Compound, Symmetry, Case, Method, Remark, Result
Sn2AsTe, R-3m, -, LDA, -, lowest optical phonon at the zone centre (negative if imaginary) 45.67 cm⁻¹
Lu2Zr11C12, P-3, "ion: H, by: interstitial, directions: 1", a learned potential (on structures that it relaxed and DFT didn't), -, "migration barrier for interstitial H along the easiest path, by a learned potential 2.39 eV"
CoYbGeH, P4/nmm, -, r²SCAN, -, site moments (Yb) 0.31 μB
Cs2TlAs, Amm2, -, MACE-MPA-0 (machine-learned potential), -, volume 45.9 Å³ per atom
"amorphous ZnO-WO3-SnO2 (19 mol% WO3 and 12 mol% SnO2, balance ZnO)", -, -, r2SCAN+rVV10, a learned potential made the glass; this method failed its lab check; its conductivities tend to be low, Allen-Feldman thermal conductivity at 300 K 0.685 W/(m K); thermal diffusivity at 300 K 0.269 mm²/s
Fe6ZrGe4, R-3m, -, r²SCAN, -, states at the Fermi level per eV per atom of its element (Zr 4d) 0.43; states at the Fermi level per eV per atom of its element (Fe 3d) 0.46; states at the Fermi level per eV per atom of its element (Ge 4s) 0.016; states at the Fermi level per eV per atom of its element (Ge 4p) 0.098
CoO2, C2/m, -, HSE06, -, sizes of the largest moments within atomic spheres (Co) 0.84 μB; sizes of the largest moments within atomic spheres (O) 0.12 μB
LuSeO3F, P21/m, "F(O), 2e position (0.08, 0.25, 0.47), grown under conditions most conducive to this defect", r2SCAN with HSE06 band edges, -, formation energy with Fermi level at valence band top (charge +1) -0.82 eV; formation energy with Fermi level at valence band top (charge 0) 1.42 eV; formation energy with Fermi level at valence band top (charge -1) 4.67 eV
L12 Rh3Nb, -, -, HISS, -, lowest optical phonon at the zone centre (negative if imaginary) 155.2 cm⁻¹
FeNbTi3, C2/m, -, r²SCAN, -, field gradient Vzz (Nb) 4.39 ×10²¹ V/m²; field gradient's asymmetry (Nb) 0.51; quadrupole coupling size (Nb) 33.9 MHz; highest NQR line (Nb) 5.54 MHz
K2SbClF6, P1, -, r²SCAN, -, energy of formation -2.62 eV per atom
NiGdO3, R-3c, -, r2SCAN+U, -, energy of formation -2.42 eV per atom
La3NiIr2Zn3, P-62m, "(10-10) surface, ending in Ir over La", r²SCAN, -, work function 3.14 eV
In4Se3, Pnnm, "V(Se), at (0.34, 0.42, 0), Wyckoff 4g, synthesis conditions most conducive to this defect", r2SCAN+rVV10 with HSE06 band edges, further charges may be stable, formation energy with Fermi level in mid gap 0.92 eV
Al2Ga2PAs3, R3m, -, PBEsol, -, lowest optical phonon at the zone centre (negative if imaginary) 54.04 cm⁻¹
NiFeSrAs2, I-4m2, -, r²SCAN, "metallic, and in good metals electrons carry most of the heat", electronic thermal conductivity by Wiedemann Franz at 300 K (PBEsol) 9.5 W/(m K); bulk over shear modulus 2.10; longitudinal sound speed 4.26 km/s; transverse sound speed 2.30 km/s; mean sound speed 2.57 km/s; Debye temperature 287 K; minimum lattice thermal conductivity 0.69 W/(m K)